formula & space group & system & theory & remark & result & experimental value \\
\hline
monoclinic KErP2S7 & P2_1/c, no. 14 & - & DFT (r2SCAN) & - & average net Bader charge per K atom 0.86 e; average net Bader charge per Er atom 2.00 e; average net Bader charge per P atom 1.65 e; average net Bader charge per S atom -0.88 e & - \\
cubic Tl6TaVS8 & P-43m, no. 215 & - & r2SCAN+rVV10 & - & energy spacing of the two uppermost valence bands 0.00 eV & - \\
hexagonal Sc5Si3 (10-10)/orthorhombic lead zirconate (100) & - & - & r2SCAN+rVV10 & this method failed a lab check: work of separation & interfacial work of separation 1.67 J/m² & - \\
rhombohedral Mg2RhIn3 & R-3m, no. 166 & - & DFT (r2SCAN) & - & average volume per atom 21.0 A^3/atom & - \\
trigonal CaInVCl6 & P312, no. 149 & - & r2SCAN+U+rVV10 & - & E above hull 115 meV atom⁻¹; density 2.70 g/cm3 & - \\
Ca2CdSbBr3 & P4/mmm & - & SevenNet-0 (machine-learned potential) & - & formation energy -1.41 eV per atom & - \\
trigonal AgPt2S3 & P-3m1, no. 164 & - & r2SCAN shifted to the HSE06 gap & - & zero-frequency electronic refractive index 3.95; optical permittivity ε_opt 15.6; 589 nm refractive index 3.39; double refraction at long wavelengths 0.917; birefringence at a wavelength of 589 nm 0.330; direct absorption edge (α = 1 μm⁻¹) 1.33 eV & - \\
rhombohedral zirconium(II) bromide & R3m, no. 160 & - & r2SCAN+rVV10 & - & calculated lowest direct bandgap 1.51 eV & - \\
Ti4IrGa & C2/m & - & DFT (r2SCAN) & - & Ti 3d projected DOS at the Fermi level (states/eV per Ti atom) 0.69; Ir 5d projected DOS at the Fermi level (states/eV per Ir atom) 0.37; Ga 4s projected DOS at the Fermi level (states/eV per Ga atom) 0.047; Ga 4p projected DOS at the Fermi level (states/eV per Ga atom) 0.27 & - \\
monoclinic In2Al4N3As3 & Cm, no. 8 & on the lattice of Ga2Al4N3As3 & DFT (r2SCAN) & doubtful: the result may have an error that comes from the set-up or the analysis & average first-shell bond length around the In site 2.308 Å & - \\
monoclinic La2GaAlO6 & C2/m, no. 12 & - & r2SCAN+SOC & - & valence-band spin splitting Δv 0.00 meV; valence-band spin-splitting constant 0.00 eV Å; conduction-band spin splitting 0.00 meV; SOC-induced spin-splitting parameter α (conduction band) 0.00 eV Å & - \\
tetragonal Hf2Ir & I4/mcm, no. 140 & - & DFT (r2SCAN) & - & lowest Γ-point phonon frequency excluding acoustic modes (imaginary reported as negative) 84.50 cm-1 & - \\
TiWCr2 & Fm-3m & - & DFT (r2SCAN) & - & Ti–Cr nearest-neighbor distance 2.62 Å; W–Cr nearest-neighbor distance 2.62 Å & - \\
LiNi2AtO6 & R3 & - & r2SCAN+U & - & E above hull 83 meV atom⁻¹; density 6.49 g/cm3; E_form (SOC) -0.898 eV per atom & - \\
V4Mo3Ru & Pmmm & - & DFT (r2SCAN) & - & CIELAB lightness L* 82; CIELAB red-green coordinate a* 2; b* value 3; chroma C* 4 & - \\
α-stannous oxide & - & - & HSEsol & - & formation energy -1.28 eV per atom & formation enthalpy = -285.8 kJ/mol (298 K) \\
Fm-3m Na2S(111) on P63/mmc MoTe2(0001) & - & - & r2SCAN+rVV10 with HSE06 band edges & - & valence band lineup (film measured from the substrate) -0.384 eV; conduction band lineup (film measured from the substrate) 1.99 eV & - \\
tetragonal Sr2Zn3In4Ga & P-4m2, no. 115 & - & DFT (r2SCAN) & - & Vzz at the Sr nucleus 2.24 ×10²¹ V/m²; asymmetry parameter of the electric field gradient at Sr 0.51; abs(CQ) for Sr 16.5 MHz; Sr NQR frequency ν_NQR (highest line) 2.70 MHz; Vzz at the Ga nucleus -4.41 ×10²¹ V/m²; asymmetry parameter of the electric field gradient at Ga 0.00 & - \\
rhombohedral Ni3Bi2S2 & R-3m, no. 166 & - & DFT (r2SCAN) & - & N(EF) with SOC 0.48 per eV per atom & - \\
monoclinic Zr4Al2S & C2/m, no. 12 & - & DFT (r2SCAN) & - & ε2 at 0.5 eV excluding the intraband (Drude) term 36; ε2 at 0.75 eV excluding the intraband (Drude) term 34; ε2 at 1 eV excluding the intraband (Drude) term 28; ε2 at 1.25 eV excluding the intraband (Drude) term 23; ε2 at 1.5 eV excluding the intraband (Drude) term 21; ε2 at 2 eV excluding the intraband (Drude) term 18 & - \\
Ba2InGa2Sb4 & C2/m & - & r2SCAN+rVV10 & - & D(EF) 0.19 per eV per atom & - \\
tetragonal YNi2Si3 & I4/mmm, no. 139 & - & DFT (r2SCAN) & - & formation energy -0.71 eV per atom & - \\
r-boron monosulfide & R-3m, no. 166 & - & DFT (r2SCAN) & - & formation energy -0.47 eV per atom & - \\
monoclinic Zr2CoNi6 & C2/m, no. 12 & - & r2SCAN+SOC & - & Co orbital moment for magnetization along the b axis 0.072 Bohr magnetons & - \\
cubic VRuP & F-43m, no. 216 & on the lattice of VRuAs & hybrid DFT (HSE06) & - & calculated direct gap Eg,dir 1.930 eV & - \\
half-Heusler LuNiSb & F-43m & - & DFT (r2SCAN) & - & elastic stiffness constant C11 212 GPa; elastic stiffness constant C12 52.4 GPa; elastic stiffness constant C44 62.1 GPa & - \\
Mo(S1−xTex)2 (x = 0.1165) & P6_3/mmc, no. 194 & random solid solution & r2SCAN+rVV10 & - & mixing energy 13.2 meV atom⁻¹; Ω (regular solution model) 0.192 eV per shared site; density 5.24 g/cm3; relative volume of mixing ΔV_mix/V_Vegard 2.1 % & - \\
orthorhombic sodium fluoborate & - & +2.4% uniaxial strain along [001], other dimensions held & DFT (PBEsol) & without LO-TO splitting & maximum zone-center phonon frequency (no LO-TO splitting) 1088 cm-1 & - \\
tetragonal CsAgCl3 & I4/mmm, no. 139 & p-type transport & r2SCAN+SOC & The undoped crystal's own electrons and holes change the coefficient by 10 μV/K or more up to 10²¹ per cm³ at 300 K, up to 10²¹ at 600 K and up to 10²¹ at 900 K, and the second set's often at heavier doping and lower temperature too. Those values, of which some even have their sign reversed, hang on the overlap, and on giving electrons and holes the same relaxation time. r2SCAN can close a real gap. HSE06 gives these bands no gap & Seebeck coefficient at 300 K and a carrier concentration of 1e+18 cm⁻³ -9 μV/K; Seebeck coefficient at 300 K and a carrier concentration of 1e+19 cm⁻³ -8 μV/K; Seebeck coefficient at 300 K and a carrier concentration of 1e+20 cm⁻³ -8 μV/K; Seebeck coefficient at 300 K and a carrier concentration of 1e+21 cm⁻³ 3 μV/K & - \\
monoclinic PdAgO2 & C2/m, no. 12 & - & vdW-DF3-opt1 & - & calculated electronic gap between occupied and empty levels 0.143 eV & - \\
trigonal InAl5AsSb5 & P3m1, no. 156 & - & DFT (PBEsol) & - & lowest Γ-point phonon frequency excluding acoustic modes (imaginary reported as negative) 29.97 cm-1 & - \\
orthorhombic chromium diantimonide & Pnnm, no. 58 & - & DFT (r2SCAN) & - & ε2 at 3 eV excluding the intraband (Drude) term 21; ε2 at 5 eV excluding the intraband (Drude) term 9.9 & - \\